Pt3Sn on a BAs (110) substrate / r2SCAN with HSE06 band edges (remark: this method failed its lab check) / Schottky barrier to the conduction band 1.29 eV / Schottky barrier to the valence band 0.47 eV
TaB2 on a Si (110) substrate / r2SCAN with HSE06 band edges (remark: this method failed its lab check) / Schottky barrier to the conduction band 0.52 eV / Schottky barrier to the valence band 0.60 eV
NiSb2 on an AlGaN2 (10-10) substrate / r2SCAN with HSE06 band edges (remark: this method failed its lab check) / Schottky barrier to the conduction band 1.98 eV / Schottky barrier to the valence band 2.21 eV
Ni3Sn4 on a Si (110) substrate / r2SCAN with HSE06 band edges (remark: this method failed its lab check) / Schottky barrier to the conduction band 0.55 eV / Schottky barrier to the valence band 0.56 eV
Ni2B on an InGaAs2 (001) substrate / r2SCAN with HSE06 band edges (remark: this method failed its lab check) / Schottky barrier to the conduction band 0.08 eV / Schottky barrier to the valence band 0.44 eV
Pd(001) on Sr-ended SrHfO3(101) (orthorhombic perovskite structure) / r2SCAN+rVV10 with HSE06 band edges / Schottky barrier to the conduction band 3.15 eV
VSi2 on a GaSb (110) substrate / r2SCAN with HSE06 band edges (remark: this method failed a lab check: a barrier's change between two contacts on one III–V crystal; this method failed a lab check: a barrier's change between two nitrides or other such compounds on Si or Ge) / Schottky barrier to the conduction band 0.151 eV / Schottky barrier to the valence band 0.387 eV
rock-salt TbTe (100) contact on cubic GaAs (110) / r2SCAN+rVV10 with HSE06 band edges (remark: this method failed a lab check: a barrier's change between two metals on one substrate; 4f levels left out) / Schottky barrier to the conduction band 0.458 eV / Schottky barrier to the valence band 0.848 eV
Be on InAlP2(110) / r2SCAN with HSE06 band edges (remark: this method failed a lab check: a barrier's change between two contacts on one III–V crystal; this method failed a lab check: a barrier's change between two nitrides or other such compounds on Si or Ge) / Schottky barrier to the conduction band 0.97 eV / Schottky barrier to the valence band 1.26 eV
V2O5 (001) covered by Rh (111) / r2SCAN+rVV10 with HSE06 band edges / Schottky barrier to the conduction band 0.53 eV
PtSi on a GaSb (110) substrate / r2SCAN with HSE06 band edges (remark: this method failed a lab check: a barrier's change between two contacts on one III–V crystal; this method failed a lab check: a barrier's change between two nitrides or other such compounds on Si or Ge) / Schottky barrier to the conduction band 0.397 eV / Schottky barrier to the valence band 0.140 eV
CuTe on a β-Ga2O3 (100) substrate / r2SCAN with HSE06 band edges (remark: this method failed its lab check) / Schottky barrier to the conduction band 1.41 eV / Schottky barrier to the valence band 2.78 eV
IrGe on a ZnO (0001) substrate / r2SCAN with HSE06 band edges (remark: this method failed its lab check) / Schottky barrier to the conduction band 0.03 eV / Schottky barrier to the valence band 2.47 eV
L12 NbRh3 (110) contact on cubic La2O3 (110) / r2SCAN+rVV10 with HSE06 band edges (remark: this method failed a lab check: a barrier's change between two metals on one substrate) / Schottky barrier to the conduction band 1.36 eV / Schottky barrier to the valence band 3.55 eV
substitutional S on the Si site at the CoSi2(001)/Si(001) interface, sevenfold structure, 1.69×10¹⁴ per cm² / r2SCAN (remark: another sort of site lies lower; a lone dopant may differ; an idealized interface; this method failed its lab check) / Schottky barrier height for electrons 0.33 eV / Φ_Bp 0.44 eV
GdB6 on a β-Ga2O3 (001) substrate / r2SCAN with HSE06 band edges (remark: this method failed its lab check; 4f levels left out) / Schottky barrier to the conduction band -0.10 eV / Schottky barrier to the valence band 4.29 eV
hexagonal Be (10-11) contact on tetragonal PbTiO3 (100) / r2SCAN+rVV10 with HSE06 band edges (remark: this method failed a lab check: a barrier's change between two metals on one substrate) / Schottky barrier to the conduction band 0.334 eV / Schottky barrier to the valence band 2.52 eV
tetragonal CrO2 (100) contact on tetragonal Ba2PbO4 (001) / r2SCAN+rVV10 with HSE06 band edges (remark: this method failed a lab check: a barrier's change between two metals on one substrate) / Schottky barrier to the conduction band 1.59 eV / Schottky barrier to the valence band 0.82 eV
4H-SiC with an a-Ga0.7Al0.3O0.91N0.39 overlayer / r2SCAN with hybrid band edges (remark: a learned potential made the glass; this method failed a lab check: barrier for electrons) / conduction band discontinuity (Ga0.7Al0.3O0.91N0.39 relative to 4H-SiC) -0.737 eV
HfGe2 on a GaP (001) substrate / r2SCAN with HSE06 band edges (remark: this method failed a lab check: a barrier's change between two contacts on one III–V crystal; this method failed a lab check: a barrier's change between two nitrides or other such compounds on Si or Ge) / Schottky barrier to the conduction band 0.97 eV / Schottky barrier to the valence band 1.26 eV
MoAl5 on a BeTe (001) substrate / r2SCAN with HSE06 band edges (remark: this method failed its lab check) / Schottky barrier to the conduction band 1.50 eV / Schottky barrier to the valence band 0.91 eV
Zr2Si on a Si (111) substrate, with interfacial P / r2SCAN with HSE06 band edges (remark: this method failed its lab check) / Schottky barrier to the conduction band 0.25 eV / Schottky barrier to the valence band 0.87 eV
Fm-3m Rh(100) on Fm-3m MgO(100) / r2SCAN+rVV10 with HSE06 band edges (remark: this method failed a lab check: a barrier's change between two metals on one substrate) / Schottky barrier to the conduction band 3.73 eV / Schottky barrier to the valence band 2.97 eV
ScPt3 on a c-BN (001) substrate / r2SCAN with HSE06 band edges (remark: this method failed its lab check) / Schottky barrier to the conduction band 3.22 eV / Schottky barrier to the valence band 2.56 eV
Nb4N5 on a H-terminated diamond (001) substrate / r2SCAN with HSE06 band edges (remark: this method failed its lab check) / Schottky barrier to the conduction band 4.18 eV / Schottky barrier to the valence band 1.11 eV
amorphous Hf0.6Ta0.4O1.6N0.4 on 4H-SiC / r2SCAN with hybrid band edges (remark: a learned potential made the glass; this method failed a lab check: barrier for electrons) / conduction band discontinuity (Hf0.6Ta0.4O1.6N0.4 relative to 4H-SiC) -0.091 eV
Cu(001) on BaO(001) (rock salt structure) / r2SCAN+rVV10 with HSE06 band edges / Schottky barrier to the conduction band 1.25 eV
corundum-type In2O3 (0001) covered by Rh (001) / r2SCAN+rVV10 with HSE06 band edges / Schottky barrier to the conduction band -0.175 eV
GaN with an a-AlScO3 overlayer / r2SCAN with hybrid band edges (remark: a learned potential made the glass; this method failed a lab check: barrier for electrons) / conduction band discontinuity (AlScO3 relative to GaN) 2.129 eV
hexagonal Hf (10-10) contact on tetragonal PtS (110) / r2SCAN+rVV10 with HSE06 band edges (remark: this method failed a lab check: a barrier's change between two metals on one substrate) / Schottky barrier to the conduction band 0.44 eV / Schottky barrier to the valence band 1.13 eV
GaP with an a-Ta0.9Zr0.1O2.45 overlayer / r2SCAN with hybrid band edges (remark: a learned potential made the glass; this method failed its lab check) / conduction band discontinuity (Ta0.9Zr0.1O2.45 relative to GaP) 0.647 eV / valence band discontinuity (barrier for holes) 2.74 eV
bcc Nb (110) contact on α-SrTa2O6 (100) / r2SCAN+rVV10 with HSE06 band edges (remark: this method failed a lab check: a barrier's change between two metals on one substrate) / Schottky barrier to the conduction band 0.258 eV / Schottky barrier to the valence band 4.54 eV